Simulation summary

* Ni13In9 with Au on 4 of 13 Ni sites and Sb on 3 of 9 In sites: DFT (r2SCAN) volume change on forming from the elements -13.90 %, heat of formation -0.1136 eV/atom, energy above competing phases 0.0887 eV/atom
* Y3PdSe2 (Fddd): DFT (r2SCAN) energy above hull 46 meV/atom, cohesive energy 5.21 eV/atom, states at Fermi level 0.50 per eV per atom, unenhanced Sommerfeld coefficient 7.14 mJ/(mol K²), density 6.02 g/cm³
* VW$_3$ (Fm$\bar{3}$m): PBEsol+DMFT electronic heat capacity coefficient γ 4.428 mJ/(mol K²)
* Ni2TiSi (Cmcm): DFT (r2SCAN) energy above hull 88 meV/atom, cohesive energy 5.32 eV/atom, states at Fermi level 0.68 per eV per atom, unenhanced Sommerfeld coefficient 6.40 mJ/(mol K²), density 6.51 g/cm³